{"formula": "Ba2Cu2O3", "sg": "No. 12", "xc": "r²SCAN", "vibrational free energy at 50 K [meV per atom]": 42, "vibrational free energy at 100 K [meV per atom]": 37, "vibrational free energy at 200 K [meV per atom]": 17, "vibrational free energy at 298 K [meV per atom]": -13, "vibrational free energy at 600 K [meV per atom]": -144, "vibrational free energy at 1000 K [meV per atom]": -375}
{"formula": "CoAl2Cr3S8", "sg": "No. 160", "xc": "r²SCAN", "vibrational free energy at 50 K [meV per atom]": 49, "vibrational free energy at 100 K [meV per atom]": 47, "vibrational free energy at 200 K [meV per atom]": 37, "vibrational free energy at 298 K [meV per atom]": 18, "vibrational free energy at 600 K [meV per atom]": -82, "vibrational free energy at 1000 K [meV per atom]": -271}
{"formula": "AgCd2GaO4", "sg": "I-42m", "xc": "r²SCAN", "vibrational free energy at 50 K [meV per atom]": 50, "vibrational free energy at 100 K [meV per atom]": 46, "vibrational free energy at 200 K [meV per atom]": 28, "vibrational free energy at 298 K [meV per atom]": 2, "vibrational free energy at 600 K [meV per atom]": -117, "vibrational free energy at 1000 K [meV per atom]": -331}
{"formula": "NiAs2O6", "sg": "P-31m", "xc": "r2SCAN+U", "vibrational free energy at 50 K [meV per atom]": 84, "vibrational free energy at 100 K [meV per atom]": 83, "vibrational free energy at 200 K [meV per atom]": 77, "vibrational free energy at 298 K [meV per atom]": 66, "vibrational free energy at 600 K [meV per atom]": -1, "vibrational free energy at 1000 K [meV per atom]": -143}
{"formula": "antifluorite rubidium oxide", "xc": "r2SCAN+rVV10", "vibrational free energy at 50 K [meV per atom]": 23, "vibrational free energy at 100 K [meV per atom]": 17, "vibrational free energy at 200 K [meV per atom]": -9, "vibrational free energy at 298 K [meV per atom]": -47, "vibrational free energy at 600 K [meV per atom]": -205, "vibrational free energy at 1000 K [meV per atom]": -475}
{"formula": "YbHg3", "sg": "No. 194", "xc": "r²SCAN", "vibrational free energy at 50 K [meV per atom]": 7, "vibrational free energy at 100 K [meV per atom]": -6, "vibrational free energy at 200 K [meV per atom]": -48, "vibrational free energy at 298 K [meV per atom]": -103, "vibrational free energy at 600 K [meV per atom]": -317, "vibrational free energy at 1000 K [meV per atom]": -660}
{"formula": "Y2RuO6", "sg": "No. 14", "xc": "r²SCAN", "vibrational free energy at 50 K [meV per atom]": 64, "vibrational free energy at 100 K [meV per atom]": 62, "vibrational free energy at 200 K [meV per atom]": 53, "vibrational free energy at 298 K [meV per atom]": 36, "vibrational free energy at 600 K [meV per atom]": -52, "vibrational free energy at 1000 K [meV per atom]": -225}
{"formula": "KGaP4O12", "sg": "C2/m", "xc": "r²SCAN", "vibrational free energy at 50 K [meV per atom]": 97, "vibrational free energy at 100 K [meV per atom]": 95, "vibrational free energy at 200 K [meV per atom]": 87, "vibrational free energy at 298 K [meV per atom]": 73, "vibrational free energy at 600 K [meV per atom]": -1, "vibrational free energy at 1000 K [meV per atom]": -150}